DFT results

InBiSb₂Te₆ (space group Imm2, No. 44); WC; volume of the unit cell 636.1 Å³; number of atoms in the cell 20; volume per atom 31.80 Å³
InAlP2 (space group I-42d); DFT (r2SCAN); volume of the unit cell 365.9 Å³; number of atoms in the cell 16
Cu₂LaBaO₅ (space group P4/mmm, No. 123); DFT (r2SCAN); volume of the unit cell (9 atoms) 118.5 Å³
GeSe4 (space group P-4); r2SCAN+rVV10; volume of the unit cell 134.1 Å³; number of atoms in the cell 5; volume per atom 26.83 Å³
RuCaBa₂Se₆ (space group I4/m, No. 87); MACE-MPA-0 (machine-learned potential); volume of the unit cell 567.2 Å³; number of atoms in the cell 20
AuSrBaSb (space group F-43m, No. 216); PET-MAD-S 1.6 (machine-learned potential); volume of the unit cell 525.5 Å³; number of atoms in the cell 16; volume per atom 32.84 Å³
Ni₃Li₅N₃ (space group P-62m, No. 189); DFT (PBE); volume of the unit cell 128.3 Å³; number of atoms in the cell 11
Al₂Te₃ (space group I4₁md, No. 109); DFT (r2SCAN); volume of the unit cell (Z = 4) 717.6 Å³
P₂O (space group Pnma, No. 62); r2SCAN+D3(BJ) (remark: doubtful); volume of the unit cell 177.9 Å³; number of formula units Z 4
BiNaK₂F₆ (space group P4/mmm, No. 123); AM05; volume of the unit cell 193.0 Å³; number of atoms in the cell 10
AgCu₃Ti₂ (space group P-6m2, No. 187); EAM (force field); volume of the unit cell 90.93 Å³; number of atoms in the cell 6
Fe₂KAs₂ (space group I4/mmm, No. 139); DFT (r2SCAN); volume of the unit cell (10 atoms) 216.3 Å³
Ca₅SrSe₆ (space group P-62m, No. 189); DFT (r2SCAN); volume of the unit cell 328.4 Å³; number of formula units Z 1
Al₃Hf₃C (space group Fd-3m, No. 227); DFT (r2SCAN); volume of the unit cell 1835 Å³; number of formula units Z 16; volume per atom 16.38 Å³
Tl2Ho5In(AsO4)8 (space group Pmm2); r2SCAN+rVV10; volume of the unit cell (Z = 1) 610.1 Å³; volume per atom 12.71 Å³
AlPd₂Y (space group P6₃/mmc, No. 194); DFT (r2SCAN); volume of the unit cell 149.8 Å³; number of formula units Z 2
Co3Pd (space group Pmmn); PET-OMat-S (machine-learned potential); volume of the unit cell 96.46 Å³; number of formula units Z 2
VAgTlI₆ (space group C2, No. 5); r2SCAN+U+rVV10; volume of the unit cell (Z = 2) 679.0 Å³; volume per atom 37.72 Å³
C15 NbCo2 (space group Fd-3m); DFT-LDA; volume of the unit cell 286.6 Å³; number of atoms in the cell 24
Li4CoO4 (space group Cmcm); r2SCAN+U; volume of the unit cell (36 atoms) 347.0 Å³
SbGa₃AlP₅ (space group R3m, No. 160); DFT (r2SCAN); volume of the unit cell (hexagonal axes) 663.6 Å³; number of formula units Z 3
Al₂RaGe₂ (space group P4/nmm, No. 129); DFT (r2SCAN); volume of the unit cell 239.9 Å³; number of atoms in the cell 10
AlMoB MAB phase; hybrid DFT (HSE06); volume of the unit cell 137.3 Å³; number of atoms in the cell 12; volume per atom 11.44 Å³
AlCr₈Ta₃ (space group P3m1, No. 156); DFT (r2SCAN); volume of the unit cell (12 atoms) 160.7 Å³
Zr₂BTe (space group R-3m, No. 166); hybrid DFT (HSE06); volume of the unit cell (hexagonal axes, Z = 3) 231.1 Å³
W₃Ba₂K₂O₁₂ (space group P1, No. 1); DFT (PBEsol); volume of the unit cell (Z = 1) 385.7 Å³
Cs2NaAlCl6 (space group Fm-3m); PBEsol+D3(BJ); volume of the unit cell (40 atoms) 1012 Å³
ZnCdMgTe₂Se (space group C2, No. 5); DFT (PBEsol); volume of the unit cell (24 atoms) 707.8 Å³; volume per atom 29.49 Å³
rock-salt CaO; TPSS; volume of the unit cell 111.4 Å³; number of formula units Z 4
2H-SiC (space group P63mc); DFT (r2SCAN); volume of the unit cell 41.36 Å³; number of atoms in the cell 4
TiSi₂C₃ (space group I-4m2, No. 119); DFT (PBEsol); volume of the unit cell (Z = 2) 134.3 Å³
AlIn₂N₃ (space group P3m1, No. 156); B1WC; volume of the unit cell 81.28 Å³; number of formula units Z 1